Simulation summary

## Al$_2$GaIr$_2$NiTi$_3$ (space group Amm2, No. 38), (011) facet, terminated by TiNiAl over Al and, on the other side, terminated by Ga over Ir
r²SCAN results
mean E$_{surf}$: 2.36 J m-2
mean surface stress (f$_{xx}$ + f$_{yy}$)/2 (tension positive): 2.3 N/m